First-principles data

compound & symmetry & method & result \\
\hline
K2CaGe2S4 & C2/m & DFT-PBEsol & unit cell volume (Z = 2) 434.0 Å³ \\
MnFe4Co2Pd & I4/mmm & DFT-PBEsol & conventional cell volume (16 atoms) 188.1 Å³ \\
hexagonal YAgSi & P-6m2, hexagonal & DFT-r2SCAN & unit cell volume (3 atoms) 61.72 Å³ \\
rhombohedral RbO3F & R3m, rhombohedral & WC & volume of the unit cell (hexagonal axes, 15 atoms) 291.0 Å³; volume per atom 19.40 Å³ \\
Mg3GaSn4 & Pmmm & DFT-r2SCAN & volume of the unit cell (8 atoms) 186.2 Å³ \\
monoclinic Ag2Al2SSe3 & C2, monoclinic & PET-OMAD-S (machine-learned potential) & unit-cell volume 369.1 Å³; number of formula units Z 2 \\
cubic BeTe (beryllium telluride) & F-43m, cubic & DFT-PBE & conventional cell volume 181.8 Å³; number of formula units Z 4 \\
monoclinic Ba2Ir2AlIn7 & P2/m, monoclinic & DFT-r2SCAN & cell volume (12 atoms) 300.0 Å³ \\
rhombohedral In3GaPAs3 & R3m, rhombohedral & BLYP & volume of the unit cell (hexagonal axes) 706.5 Å³; number of formula units Z 3 \\
orthorhombic Ti3MoSi2 & Fmm2, orthorhombic & r2SCAN+SOC & volume of the unit cell 360.9 Å³; number of formula units Z 4 \\
tetragonal Al3GaTe4 & I-42m, tetragonal & DFT-PBEsol & volume of the unit cell 415.4 Å³; number of formula units Z 2 \\
tetragonal Sr2TiRuO6 & P4/mmm, tetragonal & DFT (LDA) & unit cell volume (10 atoms) 115.0 Å³ \\